* triclinic Br6GaK [P1]: r2SCAN with spin–orbit coupling r2SCAN band gap with spin-orbit coupling 2.37 eV